Simulation summary

According to r2SCAN + spin-orbit coupling, electrons in brannerite-type ZnV2O6 [C2/m] has a maximum power factor divided by relaxation time at 300 K of 25 ×10¹⁰ W/(m K² s), a maximum power factor divided by relaxation time at 600 K of 41 ×10¹⁰ W/(m K² s) and a maximum power factor divided by relaxation time at 900 K of 48 ×10¹⁰ W/(m K² s). According to r²SCAN, orthorhombic Mo8TaW3 [Cmmm] has a minimum Mo–Mo interatomic distance of 2.72 angstrom, a W–Mo nearest-neighbor distance of 2.72 angstrom and a Ta–Mo nearest-neighbor distance of 2.76 angstrom. According to r²SCAN, the H_i–v_Zr complex in ordered Hf0.5Zr0.5O2 [Pc] (an ordered alloy) has a metastable double acceptor level (−2/−1) above Ev of 0.94 eV and a metastable triple acceptor level (−3/−2) above Ev of 0.69 eV. At the r2SCAN + spin-orbit coupling level, monoclinic AsPSiZn [Cc] shows a σ/τ (undoped, 900 K) of 0.0013 ×10¹⁸ per Ω m s. According to HSE, tetragonal NbPt [P4/mmm] has a calculated band gap Eg of 0.00 eV. Experimentally, NbPt (phase not stated) has a band gap of 0 eV (a metal, no gap). At the HSE level, PaTi2O6 [P-31m] shows a size of the largest magnetic moment inside any titanium atomic sphere of 0.31 μ_B. According to r2SCAN+U, monoclinic CdGaO5W [C2/c] has a calculated band gap Eg of 1.21 eV. At the r²SCAN level, tetragonal AuCa2Ga12 [P4/mmm] shows a N_3d(EF) of Ca in states/(eV·Ca atom) of 0.14, a N_5d(EF) of Au in states/(eV·Au atom) of 0.051, a N_4s(EF) of Ga in states/(eV·Ga atom) of 0.043 and a N_4p(EF) of Ga in states/(eV·Ga atom) of 0.14.